{"formula": "FeThAsN", "sg": "P4/nmm", "xc": "r2SCAN", "mean Th Bader volume [Å3]": 20.1, "mean Fe Bader volume [Å3]": 13.4, "mean As Bader volume [Å3]": 25.5, "mean N Bader volume [Å3]": 13.5}
{"formula": "Cu₃Au₄", "sg": "I4/mmm", "xc": "SevenNet-l3i5 (machine-learned potential)", "E_form [eV atom⁻¹]": -0.01}
{"formula": "TaTi₃C₄", "sg": "Pm-3m", "xc": "r2SCAN", "volume per atom [Å³/atom]": 10.4}
{"formula": "InV₄C₂As", "sg": "P-6m2", "case": "(11-20) slab, thickness t = 4.5 Å", "xc": "HSE06", "WF [eV]": 4.46}
{"formula": "ZnZr₃Hf₂", "sg": "P4/mmm", "xc": "r2SCAN", "bare plasma frequency ωpl [eV]": 4.18, "Fermi velocity vF (rms) [×10⁵ m/s]": 3.38, "ρ0 × λ [×10⁻¹⁶ Ω m²]": 10.5, "lowest free-carrier plasma energy [eV]": 3.52, "largest intraband plasma frequency [eV]": 4.47, "figure of merit ρλ along the optimal transport axis [×10⁻¹⁶ Ω m²]": 8.87}
{"formula": "NiCu₅Cl₁₂", "sg": "C2/m", "xc": "r2SCAN+U+rVV10", "volume per atom [Å³/atom]": 20.8}
{"formula": "Cs2Co3ScF12", "sg": "P-1", "xc": "r2SCAN+U", "NN Co–F separation [angstrom]": 1.87, "NN Sc–F separation [angstrom]": 2.00, "NN Cs–F separation [angstrom]": 3.09}
{"formula": "OsPdP", "sg": "F-43m", "xc": "PBEsol", "remark": "without LO-TO splitting", "highest optical phonon frequency at Γ [cm-1]": 344}
{"formula": "CdS(100) [F-43m]/AcOCl(001) [P4/nmm] interface", "xc": "r2SCAN+rVV10", "interfacial work of separation [J/m²]": 0.62, "minimum atom–atom distance between film and substrate [angstrom]": 2.83, "interface dipole barrier [eV]": -0.19}
{"formula": "MoSb", "sg": "P4/nmm", "xc": "r2SCAN+rVV10", "mean net atomic charge of Mo from Bader analysis [e]": 0.12, "mean net atomic charge of Sb from Bader analysis [e]": -0.12}
{"formula": "FrF₂", "sg": "I4/mmm", "xc": "r2SCAN", "energy above the hull (EAH) [meV/atom]": 0.0, "volumetric mass density [g cm⁻³]": 5.86, "formation energy with SOC [eV atom⁻¹]": -1.996}
{"formula": "CoBaF₆", "sg": "R-3m", "xc": "r2SCAN", "E_form [eV atom⁻¹]": -2.81}
{"formula": "HfNiCsS₃", "sg": "Cmcm", "xc": "r2SCAN", "Ni-site μ_spin magnitude (incl. SOC) [Bohr magnetons]": 0.82, "net spin magnetic moment including spin–orbit interaction [μB per formula unit]": 1.00}
{"formula": "ZnCu₃Ni₄", "sg": "I4/mmm", "case": "(100)-plane biaxial strain: -2.4%", "xc": "r2SCAN", "volume per atom [Å³/atom]": 10.7}
{"formula": "ordered Cd₀.₅Zn₀.₅Te₀.₂₅Se₀.₇₅", "sg": "C2", "xc": "r2SCAN", "shear modulus [GPa]": 21, "elastic modulus [GPa]": 55}
{"formula": "AgAlO2", "sg": "R3m", "xc": "r2SCAN", "computed direct band gap [eV]": 2.19}
{"formula": "Pt₄PdMg", "sg": "P2₁/m", "xc": "r2SCAN", "volume per atom [Å³/atom]": 15.2}
{"formula": "PuRb₅O₆", "sg": "C2/m", "xc": "r2SCAN", "incompressibility [GPa]": 36}
{"formula": "Pt₅Mo", "sg": "P-62m", "xc": "PBEsol", "N(E) within ~0.2 eV of EF [states/eV per atom]": 1.202}
{"formula": "Bi₂O₅S", "sg": "Aem2", "xc": "r2SCAN", "volumetric mass density [g cm⁻³]": 6.96, "E_compound − E_competing phases [meV/atom]": 72, "crystal binding energy relative to isolated atoms [eV atom⁻¹]": 4.05}
{"formula": "RbBeAsO4", "sg": "Pna21", "xc": "r2SCAN", "Vzz(Rb) [×10²¹ V/m²]": 5.54, "rubidium electric field gradient (EFG) asymmetry parameter": 0.84, "size of the Rb NMR quadrupolar coupling CQ [MHz]": 17.9, "max. NQR freq. (Rb) [MHz]": 9.94, "Vzz(Be) [×10²¹ V/m²]": 0.106, "beryllium electric field gradient (EFG) asymmetry parameter": 0.36}
{"formula": "orthorhombic silicon diselenide", "case": "substitutional N on the Se site, at the defect's most favorable μ limit", "xc": "r2SCAN+rVV10 with HSE06 band edges", "remark": "further charges may be stable", "formation energy in the +1 charge state with the Fermi level at the valence band maximum [eV]": 2.70, "formation energy in the 0 charge state with the Fermi level at the valence band maximum [eV]": 2.58, "formation energy in the -1 charge state with the Fermi level at the valence band maximum [eV]": 3.63}
{"formula": "Sr2CdO3", "sg": "Imm2", "xc": "PBEsol", "volume per atom [Å³/atom]": 15.5}
{"formula": "InB3N4", "sg": "R3m", "xc": "SCAN+rVV10", "volume per atom [Å³/atom]": 7.9}